DFT results

Within r2SCAN+U, barium strontium plutonium oxide (Ba2SrPuO6) [P2_1/c] is found to have an electrons per atom (filled shells, Ba 5p) of 5.9, a band centre from the valence band top (filled shells, Ba 5p) of -11.47 eV, an electrons per atom (filled shells, Pu 6d) of 1.7, a band centre from the valence band top (filled shells, Pu 6d) of -3.43 eV, an electrons per atom (filled shells, Pu 5f) of 4.7 and a band centre from the valence band top (filled shells, Pu 5f) of -2.08 eV.